r2SCAN with HSE06 band edges gives interstitial O in BaGa$_2$Si$_2$O$_8$ (C2/c) (growth conditions giving the lowest defect formation energy) a defect formation energy ΔH$_D$,q (q = +2, E$_F$ = E$_V$) of 1.08 eV, a defect formation energy ΔH$_D$,q (q = +1, E$_F$ = E$_V$) of 1.41 eV, a defect formation energy ΔH$_D$,q (q = 0, E$_F$ = E$_V$) of 2.80 eV, a defect formation energy ΔH$_D$,q (q = -1, E$_F$ = E$_V$) of 5.80 eV and a defect formation energy ΔH$_D$,q (q = -2, E$_F$ = E$_V$) of 9.36 eV.
r2SCAN+rVV10 with HSE06 band edges predicts that a vacancy on the Sb sublattice in BiSbTe$_3$ (R3m) (growth conditions giving the lowest defect formation energy) (remark: further charges may be stable) has a defect formation energy ΔH$_D$,q (q = +3, E$_F$ = E$_V$) of 1.02 eV, a defect formation energy ΔH$_D$,q (q = +2, E$_F$ = E$_V$) of 1.06 eV, a defect formation energy ΔH$_D$,q (q = +1, E$_F$ = E$_V$) of 0.97 eV and a defect formation energy ΔH$_D$,q (q = -3, E$_F$ = E$_V$) of 1.09 eV.
r2SCAN with HSE06 band edges predicts that a Ga-on-Sn antisite in BaGaSnH (P3m1) (host decomposition products as atomic reservoirs) has a defect formation energy ΔH$_D$,q (q = +1, E$_F$ = E$_V$) of 0.89 eV, a defect formation energy ΔH$_D$,q (q = 0, E$_F$ = E$_V$) of 0.54 eV and a defect formation energy ΔH$_D$,q (q = -1, E$_F$ = E$_V$) of 0.82 eV.
r2SCAN with HSE06 band edges predicts that interstitial Y in RbYO2 (R-3m) (in the growth that favours it most) (remark: further charges may be stable) has a defect formation energy ΔH$_D$,q (q = +3, E$_F$ = E$_V$) of -3.13 eV, a defect formation energy ΔH$_D$,q (q = +2, E$_F$ = E$_V$) of 0.92 eV and a defect formation energy ΔH$_D$,q (q = +1, E$_F$ = E$_V$) of 4.53 eV.
r2SCAN with HSE06 band edges gives F substituting for C in 3C-SiC (growth conditions giving the lowest defect formation energy) (remark: further charges may be stable) a defect formation energy ΔH$_D$,q (q = +3, E$_F$ = E$_V$) of 0.48 eV, a defect formation energy ΔH$_D$,q (q = +2, E$_F$ = E$_V$) of 1.64 eV, a defect formation energy ΔH$_D$,q (q = +1, E$_F$ = E$_V$) of 3.27 eV and a defect formation energy ΔH$_D$,q (q = 0, E$_F$ = E$_V$) of 5.46 eV.
r2SCAN+rVV10 with HSE06 band edges predicts that Se substituting for Cl in AcCl$_3$ (P6$_3$/m) (growth conditions giving the lowest defect formation energy) (remark: further charges may be stable) has a defect formation energy ΔH$_D$,q (q = +3, E$_F$ = E$_V$) of -3.01 eV, a defect formation energy ΔH$_D$,q (q = +2, E$_F$ = E$_V$) of -1.94 eV, a defect formation energy ΔH$_D$,q (q = +1, E$_F$ = E$_V$) of -0.45 eV, a defect formation energy ΔH$_D$,q (q = 0, E$_F$ = E$_V$) of 1.43 eV and a defect formation energy ΔH$_D$,q (q = -1, E$_F$ = E$_V$) of 4.19 eV.
r2SCAN+rVV10 with HSE06 band edges gives interstitial S in ordered CdTe$_{0.75}$S$_{0.25}$ (Pmn2$_1$) (growth conditions giving the lowest defect formation energy) (remark: further charges may be stable) a defect formation energy ΔH$_D$,q (q = -2, E$_F$ = E$_V$) of 4.75 eV.
r2SCAN with HSE06 band edges predicts that Ge substituting for P in RuAsP (Pmn2$_1$) (growth conditions giving the lowest defect formation energy) has a defect formation energy ΔH$_D$,q (q = 0, E$_F$ = E$_V$) of 1.18 eV and a defect formation energy ΔH$_D$,q (q = -1, E$_F$ = E$_V$) of 1.19 eV.
r2SCAN with HSE06 band edges gives a Zn-on-Ta antisite in tri-alpha-PbO2-type ZnTa$_2$O$_6$ (4c position, (x, y, z) = (0, 0.78, 0.25), growth chemical potentials minimizing the defect's E$_{form}$) (remark: further charges may be stable) a defect formation energy ΔH$_D$,q (q = -1, E$_F$ = E$_V$) of 6.96 eV, a defect formation energy ΔH$_D$,q (q = -2, E$_F$ = E$_V$) of 6.97 eV and a defect formation energy ΔH$_D$,q (q = -3, E$_F$ = E$_V$) of 7.96 eV.
r2SCAN with HSE06 band edges gives a Bi-on-Cd antisite in BiCdS$_2$Br (C2/m) (2c position, (x, y, z) = (0, 0, 0.5), growth chemical potentials minimizing the defect's E$_{form}$) (remark: further charges may be stable) a defect formation energy ΔH$_D$,q (q = +3, E$_F$ = E$_V$) of -0.95 eV, a defect formation energy ΔH$_D$,q (q = +1, E$_F$ = E$_V$) of -1.49 eV and a defect formation energy ΔH$_D$,q (q = 0, E$_F$ = E$_V$) of 1.09 eV.
r2SCAN+rVV10 with HSE06 band edges gives O substituting for As in CuAu-I-type GaSb$_{0.5}$As$_{0.5}$ (growth conditions giving the lowest defect formation energy) (remark: further charges may be stable) a defect formation energy ΔH$_D$,q (q = +1, E$_F$ = E$_V$) of 2.52 eV, a defect formation energy ΔH$_D$,q (q = 0, E$_F$ = E$_V$) of 2.78 eV, a defect formation energy ΔH$_D$,q (q = -1, E$_F$ = E$_V$) of 2.89 eV and a defect formation energy ΔH$_D$,q (q = -2, E$_F$ = E$_V$) of 4.07 eV.
r2SCAN+rVV10 with HSE06 band edges gives interstitial H in SiAs4Se8 (F-43m) (in the growth that favours it most) a defect formation energy ΔH$_D$,q (q = +1, E$_F$ = E$_V$) of 0.67 eV and a defect formation energy ΔH$_D$,q (q = -1, E$_F$ = E$_V$) of 2.51 eV.
r2SCAN with HSE06 band edges predicts that interstitial N in ordered Ga$_{0.25}$Al$_{0.75}$N (P-43m) (growth conditions giving the lowest defect formation energy) (remark: further charges may be stable) has a defect formation energy ΔH$_D$,q (q = +3, E$_F$ = E$_V$) of 2.81 eV, a defect formation energy ΔH$_D$,q (q = +2, E$_F$ = E$_V$) of 2.87 eV, a defect formation energy ΔH$_D$,q (q = +1, E$_F$ = E$_V$) of 3.56 eV, a defect formation energy ΔH$_D$,q (q = 0, E$_F$ = E$_V$) of 5.89 eV, a defect formation energy ΔH$_D$,q (q = -1, E$_F$ = E$_V$) of 9.22 eV and a defect formation energy ΔH$_D$,q (q = -2, E$_F$ = E$_V$) of 14.71 eV.
r2SCAN+rVV10 with HSE06 band edges predicts that O substituting for Te in Bi$_2$Te$_3$ (C2/m) (most favourable growth environment for this defect, position 4i, (x, y, z) = (0.36, 0, 0.5)) has a defect formation energy ΔH$_D$,q (q = +2, E$_F$ = E$_V$) of 0.76 eV, a defect formation energy ΔH$_D$,q (q = 0, E$_F$ = E$_V$) of 0.94 eV and a defect formation energy ΔH$_D$,q (q = -2, E$_F$ = E$_V$) of 2.43 eV.
r2SCAN with HSE06 band edges gives N substituting for S in Cu$_2$HgGeSeS$_3$ (Cm) (lattice site 2a (0.89 0 0.75), growth environment most favourable for its incorporation) a defect formation energy ΔH$_D$,q (q = 0, E$_F$ = E$_V$) of 3.18 eV and a defect formation energy ΔH$_D$,q (q = -1, E$_F$ = E$_V$) of 3.23 eV.
r2SCAN with HSE06 band edges predicts that Li substituting for Ca in CaBi$_2$O$_4$ (C2/m) (growth conditions giving the lowest defect formation energy) (remark: further charges may be stable) has a defect formation energy ΔH$_D$,q (q = -1, E$_F$ = E$_V$) of 2.09 eV.
r2SCAN+rVV10 with HSE06 band edges gives interstitial H in K2AgSb (Cmcm) (in the growth that favours it most) (remark: further charges may be stable) a defect formation energy ΔH$_D$,q (q = +1, E$_F$ = E$_V$) of 0.61 eV and a defect formation energy ΔH$_D$,q (q = -1, E$_F$ = E$_V$) of 2.57 eV.
r2SCAN+rVV10 with HSE06 band edges gives an interstitial H atom in chalcopyrite-ordered In$_{0.5}$Ga$_{0.5}$As (growth conditions giving the lowest defect formation energy) (remark: further charges may be stable) a defect formation energy ΔH$_D$,q (q = +1, E$_F$ = E$_V$) of 1.31 eV and a defect formation energy ΔH$_D$,q (q = -1, E$_F$ = E$_V$) of 2.90 eV.